First-principles data

rhombohedral BiAuTeSe (space group R3m) by PBE -> conventional cell volume (hexagonal axes) 322.1 Å³, number of formula units Z 3